Computed values

When bcc Nb(110) covered by orthorhombic PtGe(011) is calculated with r²SCAN+rVV10, the work of separation (WoS) is 3.39 J m⁻², the shortest interfacial contact distance is 2.53 angstrom and the contact potential difference is 0.18 eV. We ran DFT-r2SCAN on RhPt$_6$In (C2/m) and found that its zz component of the Rh electric-field-gradient tensor in its principal axis system is 2.04 ×10²¹ V/m², its electric field gradient asymmetry η at the rhodium nucleus is 0.59, its zz component of the In electric-field-gradient tensor in its principal axis system is -0.99 ×10²¹ V/m², its electric field gradient asymmetry η at the indium nucleus is 0.66, its In quadrupolar coupling magnitude is 18.5 MHz and its max. NQR freq. (In) is 2.97 MHz. When Ba$_5$Ga$_2$Se$_8$ (Cmce) is calculated with r²SCAN+rVV10, the incompressibility K is 36.8 GPa. When Rb$_2$NaAgTiSe$_4$ (C222) is calculated with DFT-PBEsol, the reciprocal of the direction-averaged inverse hole effective mass is 0.868 m0, the Voigt–Reuss–Hill shear modulus is 9.24 GPa, the aggregate Young's modulus Y (VRH) is 23.83 GPa, the largest normal-mode wavenumber at the simulation cell's Brillouin-zone center is 330.7 cm⁻¹, the polycrystalline Poisson's ratio ν (Hill average) is 0.290 and the longitudinal wave velocity of the polycrystalline aggregate is 2.781 km/s.